Calculated properties

r²SCAN gives triclinic Sn2In3Mg2 (space group P-1) a spectral width of the hyperbolic regime of 0.00 eV and a mean interband ε″ (800–2500 nm) of 91.
r²SCAN predicts that orthorhombic GaAuSr (space group Imm2) has a spectral width of the hyperbolic regime of 0.00 eV and a mean interband ε″ (800–2500 nm) of 24.
r²SCAN predicts that CaAuIn (space group P63/mmc) has a spectral width of the hyperbolic regime of 0.00 eV and a mean interband ε″ (800–2500 nm) of 16.
r²SCAN gives tetragonal PdCaSr2Ba (space group P4/mmm) a spectral width of the hyperbolic regime of 0.00 eV and a mean interband ε″ (800–2500 nm) of 23.
r²SCAN gives Zr5AlSb3 (space group P63/mcm) a spectral width of the hyperbolic regime of 0.00 eV and a mean interband ε″ (800–2500 nm) of 42.
r²SCAN gives tetragonal SnRh9Ti2 (space group P4/mmm) a spectral width of the hyperbolic regime of 0.00 eV and a mean interband ε″ (800–2500 nm) of 59.
r²SCAN predicts that orthorhombic Ga3ZnAg4 (space group Immm) has a spectral width of the hyperbolic regime of 0.00 eV and a mean interband ε″ (800–2500 nm) of 56.
r²SCAN gives CaScSe2 (space group R-3m) a spectral width of the hyperbolic regime of 0.23 eV and a mean interband ε″ (800–2500 nm) of 2.6.
r²SCAN predicts that hexagonal TiYC2 (space group P63/mmc) has a spectral width of the hyperbolic regime of 0.00 eV and a mean interband ε″ (800–2500 nm) of 7.9.
r²SCAN gives tetragonal SnGaIn (space group I4mm) a spectral width of the hyperbolic regime of 0.00 eV and a mean interband ε″ (800–2500 nm) of 79.
r²SCAN gives Sr2MgCu3Sn4 (space group P-4m2) a spectral width of the hyperbolic regime of 0.00 eV and a mean interband ε″ (800–2500 nm) of 23.
r²SCAN predicts that tetragonal Al2Zn9Y (space group I41/amd) has a spectral width of the hyperbolic regime of 0.00 eV and a mean interband ε″ (800–2500 nm) of 78.
r²SCAN gives Cu2ZnMnS4 (space group I-42m) a spectral width of the hyperbolic regime of 0.00 eV and a mean interband ε″ (800–2500 nm) of 11.
r²SCAN gives Ag3Sn4 (space group C2/m) a spectral width of the hyperbolic regime of 0.00 eV and a mean interband ε″ (800–2500 nm) of 55.
r²SCAN predicts that hexagonal In3La (space group P63/mmc) has a spectral width of the hyperbolic regime of 0.00 eV and a mean interband ε″ (800–2500 nm) of 63.
r²SCAN gives hexagonal In9Ni2Ba (space group P6/mmm) a spectral width of the hyperbolic regime of 0.00 eV and a mean interband ε″ (800–2500 nm) of 60.
r²SCAN predicts that orthorhombic Au3La2Ca (space group Cmmm) has a spectral width of the hyperbolic regime of 0.00 eV and a mean interband ε″ (800–2500 nm) of 29.
r²SCAN gives orthorhombic AlNiTa (space group Imma) a spectral width of the hyperbolic regime of 0.00 eV and a mean interband ε″ (800–2500 nm) of 42.
r²SCAN gives Ca2Cu4Zn3Ga (space group P-4m2) a spectral width of the hyperbolic regime of 0.00 eV and a mean interband ε″ (800–2500 nm) of 50.
r²SCAN predicts that trigonal Zn2Au2AgMg (space group P-3m1) has a spectral width of the hyperbolic regime of 0.00 eV and a mean interband ε″ (800–2500 nm) of 43.
r²SCAN gives orthorhombic Al5Pt3Sr2 (space group Ibam) a spectral width of the hyperbolic regime of 0.00 eV and a mean interband ε″ (800–2500 nm) of 41.
r²SCAN predicts that orthorhombic Zn7La (space group Immm) has a spectral width of the hyperbolic regime of 0.00 eV and a mean interband ε″ (800–2500 nm) of 45.
r²SCAN predicts that hexagonal SnGa5In5 (space group P-6m2) has a spectral width of the hyperbolic regime of 0.00 eV and a mean interband ε″ (800–2500 nm) of 105.
r²SCAN predicts that Ba2MgNiIn6 (space group R-3m) has a spectral width of the hyperbolic regime of 0.00 eV and a mean interband ε″ (800–2500 nm) of 39.
r²SCAN gives monoclinic Zr2Sc3CaN6 (space group C2/m) a spectral width of the hyperbolic regime of 0.00 eV and a mean interband ε″ (800–2500 nm) of 1.3.
r²SCAN gives Pa2OsSi2 (space group Immm) a spectral width of the hyperbolic regime of 0.00 eV and a mean interband ε″ (800–2500 nm) of 48.
r²SCAN predicts that Sr2NiIrGa4 (space group Amm2) has a spectral width of the hyperbolic regime of 0.00 eV and a mean interband ε″ (800–2500 nm) of 37.
r²SCAN predicts that orthorhombic ZnIr2Hf3 (space group Cmmm) has a spectral width of the hyperbolic regime of 0.00 eV and a mean interband ε″ (800–2500 nm) of 29.
r²SCAN predicts that Pd2ZrTe4 (space group Cmcm) has a spectral width of the hyperbolic regime of 0.00 eV and a mean interband ε″ (800–2500 nm) of 46.
r²SCAN predicts that orthorhombic Au6Sc5Ca (space group Immm) has a spectral width of the hyperbolic regime of 0.00 eV and a mean interband ε″ (800–2500 nm) of 21.
r²SCAN predicts that Sr3Pd8Ag (space group R3m) has a spectral width of the hyperbolic regime of 0.00 eV and a mean interband ε″ (800–2500 nm) of 32.
r²SCAN predicts that tetragonal Ga2Ni9V (space group P4/mmm) has a spectral width of the hyperbolic regime of 0.00 eV and a mean interband ε″ (800–2500 nm) of 67.